DFT (PBEsol) gives CdZn2HgSe3Te (space group Cc) a unit cell volume of 856.2 Å³, a number of formula units Z of 4 and a volume per atom of 26.75 Å³.
r2SCAN+rVV10 predicts that Nb2SeS3 (space group P3m1, #156) has a cell volume V of 121.4 Å³ and a number of atoms in the cell of 6.
r2SCAN+SOC gives LiCuPt2 (space group Pmmm, #47) a unit cell volume of 53.94 Å³, a number of formula units Z of 1 and a volume per atom of 13.48 Å³.
BEEF-vdW gives Rb2GeCl4 (space group C2/m) a unit cell volume (Z = 2) of 444.6 Å³.
DFT (PBEsol) gives Zn5Al3P4 (space group Cm, #8) a volume of the conventional unit cell of 382.2 Å³ and a number of atoms in the cell of 24.
PET-OMAD-S (machine-learned potential) predicts that thortveitite (Sc2Si2O7) (space group C2/m) has a cell volume of 252.5 Å³ and a number of formula units Z of 2.
DFT (r2SCAN) predicts that Al4Rh3Fe (space group P4/mmm, #123) has a volume of the unit cell of 103.5 Å³ and a number of atoms in the cell of 8.
hybrid DFT (HSE06) predicts that AgCu2SbTe4 (space group C2/m, #12) has a unit-cell volume of 409.1 Å³ and a number of atoms in the cell of 16.
DFT (r2SCAN) predicts that Mo2O5F2 (space group Fmm2, #42) has a cell volume of 493.2 Å³, a number of atoms in the cell of 36 and a volume per atom of 13.70 Å³.
r2SCAN+U predicts that FeNdO3 (space group Pnma, #62) has a volume of the unit cell (20 atoms) of 238.8 Å³.
DFT (r2SCAN) gives ZrS (space group P4/nmm, #129) a unit cell volume of 72.04 Å³ and a number of atoms in the cell of 4.
DFT (PBEsol) predicts that Cd3Mg2O5 (space group Cm, #8) has a cell volume V of 286.9 Å³, a number of formula units Z of 2 and a volume per atom of 14.34 Å³.